{"formula": "zinc lead antimonide ZnPbSb2", "sg": "I-42d", "xc": "N12", "volume of the unit cell (16 atoms) [Å³]": 526.0, "volume per atom [Å³]": 32.87}
{"formula": "Sr2IrRuFe2Si4", "sg": "C222", "xc": "HSEsol", "remark": "doubtful", "unit cell volume (Z = 2) [Å³]": 342.7}
{"formula": "Zr-Pd-Au-Zn compound Zr2PdAu3Zn2", "sg": "P4/nmm", "xc": "GGA-PBE", "unit cell volume [Å³]": 285.1, "number of formula units Z": 2}
{"formula": "cubic BaF2", "sg": "Fm-3m", "xc": "r²SCAN", "unit cell volume (Z = 4) [Å³]": 237.7, "volume per atom [Å³]": 19.81}
{"formula": "mercury manganese selenide HgMnSe2", "sg": "R3m", "xc": "PET-OMat-S (machine-learned potential)", "volume of the conventional unit cell (hexagonal axes) [Å³]": 337.5, "number of formula units Z": 3, "volume per atom [Å³]": 28.12}
{"formula": "barium strontium iron selenide Ba3SrFe2Se9", "sg": "P3m1", "xc": "r²SCAN", "remark": "not the ground state", "volume of the conventional unit cell [Å³]": 443.8, "number of atoms in the cell": 15}
{"formula": "manganese iron nitride Mn2Fe2N", "sg": "Pmma", "xc": "MACE-MPA-0 (machine-learned potential)", "unit-cell volume [Å³]": 104.2, "number of atoms in the cell": 10, "volume per atom [Å³]": 10.42}
{"formula": "Ni3RhGa4", "sg": "P4/mmm", "xc": "r²SCAN", "cell volume (Z = 1) [Å³]": 98.72}